Simulation summary

When As4 Ca1 Cd1 Sn2 (space group I-4, tetragonal) is calculated with r2SCAN+rVV10, the unit cell volume is 475.5 Å³, the number of formula units Z is 2 and the volume per atom is 29.72 Å³.
We ran PET-OMat-S (machine-learned potential) on Co1 Cu1 Mo1 Ni1 (space group I-4m2, tetragonal) and found that its unit cell volume is 96.25 Å³, its number of atoms in the cell is 8 and its volume per atom is 12.03 Å³.
We ran PET-MAD-S 1.6 (machine-learned potential) on NbN (niobium mononitride) (space group P6_3mc, hexagonal) and found that its unit cell volume is 52.32 Å³ and its number of formula units Z is 2.
When Au1 Cl1 I1 Rb1 (space group R3m, rhombohedral) is calculated with WC, the unit cell volume (hexagonal axes, Z = 3) is 602.0 Å³.
When Al4 N1 P3 (space group P3m1, trigonal) is calculated with vdW-DF3-opt2, the unit cell volume (8 atoms) is 143.5 Å³.
When Bi1 Hf1 K1 O6 Ti1 (space group F-43m, cubic) is calculated with DFT-PBEsol, the unit cell volume is 506.4 Å³ and the number of atoms in the cell is 40.
We ran DFT (LDA) on Ba1 Pt1 Te1 (space group P-6m2, hexagonal) and found that its unit cell volume (Z = 1) is 82.01 Å³.
When phi-AgIn2 (space group I4/mcm) is calculated with PET-OMat-S (machine-learned potential), the unit cell volume (12 atoms) is 280.6 Å³.
We ran PBE+D3 on Heusler Cu2NiSn and found that its unit cell volume is 214.6 Å³, its number of formula units Z is 4 and its volume per atom is 13.41 Å³.
We ran PBE+D3(BJ) on Hf1 Se2 Sn1 Te2 (space group Pm, monoclinic) and found that its unit cell volume (6 atoms) is 170.4 Å³.
When Al1 C2 Ge1 Mo4 (space group P-6m2, hexagonal) is calculated with HSEsol, the unit cell volume is 102.9 Å³, the number of formula units Z is 1 and the volume per atom is 12.86 Å³.
We ran rMS-RPBEl on HfZr2TiO8 (space group C222) and found that its unit cell volume is 330.0 Å³ and its number of formula units Z is 2.
We ran PET-OMat-S (machine-learned potential) on In1 N3 Sc1 Y1 (space group I4mm, tetragonal) and found that its unit cell volume is 158.3 Å³, its number of formula units Z is 2 and its volume per atom is 13.19 Å³.
When Nb1 Ta4 W1 (space group C2/m, monoclinic) is calculated with rev-vdW-DF2, the unit cell volume is 211.1 Å³ and the number of atoms in the cell is 12.
When Al3 As1 Ga1 N3 (space group Amm2, orthorhombic) is calculated with DFT-PBEsol, the unit cell volume (16 atoms) is 210.2 Å³.
We ran PBEsol+U on Cs1 Li1 Se2 Zn1 (space group I-4m2, tetragonal) and found that its unit cell volume (10 atoms) is 248.5 Å³.
We ran MACE-MPA-0 (machine-learned potential) on Ag1 Au4 Ni1 (space group P4/mmm, tetragonal) and found that its unit cell volume (6 atoms) is 101.0 Å³.
When B4 Mg5 N8 Na2 (space group C222, orthorhombic) is calculated with DFT (r2SCAN), the unit cell volume (Z = 2) is 569.2 Å³.
We ran mBEEF on Br4 K1 Rb1 Tl2 (space group P2/m, monoclinic) and found that its unit cell volume is 316.8 Å³ and its number of formula units Z is 1.
When wolframite-type scandium orthotantalate is calculated with PET-OMAD-S (machine-learned potential), the unit cell volume (12 atoms) is 138.6 Å³.
When Co1 Fe4 Ni1 O8 (space group R3m, rhombohedral) is calculated with r2SCAN+U, the unit cell volume (hexagonal axes, 42 atoms) is 445.2 Å³.
We ran r2SCAN+rVV10 on Co1 Ge1 N1 S2 (space group Pca2_1, orthorhombic) and found that its unit cell volume is 672.8 Å³, its number of atoms in the cell is 40 and its volume per atom is 16.82 Å³.
When Ca1 H3 I1 O6 (space group R3, rhombohedral) is calculated with r2SCAN+rVV10, the unit cell volume (hexagonal axes, Z = 3) is 376.2 Å³.
When In6GaN6Sb (space group R3m) is calculated with DFT (r2SCAN), the unit cell volume (hexagonal axes, Z = 3) is 729.0 Å³ and the volume per atom is 17.36 Å³.
When Ti2Mo4Si5 (space group Ibam) is calculated with DFT (r2SCAN), the unit cell volume is 635.4 Å³, the number of atoms in the cell is 44 and the volume per atom is 14.44 Å³.
We ran r2SCAN+U+rVV10 on Co1 Li2 O3 (space group C2/m, monoclinic) and found that its unit cell volume is 188.9 Å³, its number of atoms in the cell is 24 and its volume per atom is 7.870 Å³.
We ran revPBE on C14 ScMn2 (space group P63/mmc) and found that its unit cell volume is 179.4 Å³ and its number of atoms in the cell is 12.
When ordered Sn0.1Ge0.9 (space group I-4m2, tetragonal) is calculated with vdW-DF-cx, the unit cell volume (20 atoms) is 493.8 Å³.
We ran DFT (r2SCAN) on Hf1 Ni1 Si2 Ti1 (space group Pmc2_1, orthorhombic) and found that its unit cell volume is 146.4 Å³ and its number of atoms in the cell is 10.
When titania-II (space group Pbcn, orthorhombic) is calculated with DFT-PBE (remark: doubtful), the unit cell volume is 125.7 Å³ and the number of atoms in the cell is 12.
We ran MACE-MPA-0 (machine-learned potential) on Ge1 Li3 (space group Fm-3m, cubic) and found that its unit cell volume (Z = 4) is 241.7 Å³ and its volume per atom is 15.11 Å³.
When Ba3 Be1 N2 O1 (space group P4/mmm, tetragonal) is calculated with DFT (r2SCAN), the unit cell volume (Z = 1) is 144.8 Å³.